formula & symmetry & case & functional & lowest Γ-point phonon frequency excluding acoustic modes (imaginary reported as negative) [cm⁻¹] \\
\hline
MoSiTi & P$\bar{6}$2m & - & PET-OMat-S (machine-learned potential) & 96.14 \\
Pt8NiPd & P4/m & - & CHGNet 0.3.0 (machine-learned potential) & 54.59 \\
InSbSe3 & Cmc21 & - & PET-OMat-S+D3(BJ) (machine-learned potential) & 37.96 \\
AuCuPd$_{2}$Sc$_{2}$ & Amm2 & in the unit cell of Sc$_{2}$Pd$_{2}$AgAu & r2SCAN & 24.67 \\